Calculated properties

monoclinic YRh in P2_1/m / HSE12+SOC / unit cell volume (4 atoms): 83.24 Å³
tetragonal W3MoGe3Si5 in P4mm / PET-OMAD-S (machine-learned potential) / unit cell volume: 167.1 Å³ / number of formula units Z: 1
hexagonal KAgTe in P-6m2 / r2SCAN+rVV10 / unit cell volume (Z = 1): 94.38 Å³
HfZrO4 in P-4m2 / GGA-PBE / unit cell volume: 68.32 Å³ / number of atoms in the cell: 6 / volume per atom: 11.39 Å³
monoclinic LiAgGaF6 in C2/c / r²SCAN / unit cell volume: 421.9 Å³ / number of formula units Z: 4
tetragonal AgCuIn2Te4 in I-42m / HSE / unit cell volume (16 atoms): 516.4 Å³
tetragonal CdAg2I4 in I-42m / PET-MAD-S 1.6 (machine-learned potential) / unit cell volume (Z = 2): 535.0 Å³ / volume per atom: 38.21 Å³
Fe2Co3Pt3 in P4mm / GGA-PBEsol / unit cell volume: 100.3 Å³ / number of atoms in the cell: 8
trigonal PdTeSe in P3m1 / PET-OMat-S (machine-learned potential) / unit cell volume (Z = 1): 68.37 Å³ / volume per atom: 22.79 Å³
monoclinic Bi4O3(BO3)2 in P2_1/c / B3LYP / unit cell volume (Z = 4): 864.6 Å³ / volume per atom: 14.41 Å³
tetragonal Cs2HgSiSe4 in I-42m / HISS / unit cell volume (Z = 2): 518.3 Å³
orthorhombic CsPt9AgSiSb2 in Amm2 / r²SCAN / unit cell volume (Z = 2): 561.4 Å³
tetragonal Co2Pd2GeSi in P4mm / r²SCAN (remark: doubtful) / unit cell volume (6 atoms): 83.90 Å³
HfZrN2 in C2/m / SevenNet-l3i5 (machine-learned potential) / unit cell volume: 191.6 Å³ / number of formula units Z: 4
V2AlN in P63/mmc / HSE / unit cell volume (Z = 2): 90.20 Å³
monoclinic Y8CoIr3Pd2 in Pm / GGA-PBEsol / unit cell volume (14 atoms): 306.5 Å³ / volume per atom: 21.89 Å³